DFT results

Q: What does r2SCAN+rVV10 give for Ge3TeSe8 (space group No. 166)?
A: The frequency of the lowest Γ-point optical mode (negative values denote imaginary frequencies) is 62.21 cm-1.

Task: estimate the optB88-vdW result for V2Cu3Zn (space group No. 123) (remark: doubtful: it includes the strain energy of another functional's geometry).
Answer: enthalpy of formation 0.1 eV/atom

Q: What does r2SCAN+rVV10 give for CsNaAsH (space group No. 156)?
A: The effective mass of conduction electrons within the a–b plane is 0.28 m_0 and the electron m* (∥ c) is 0.42 m_0.

Q: What does r2SCAN give for TaMnRuSn (space group No. 216)?
A: The electron effective mass is 0.35 m_0.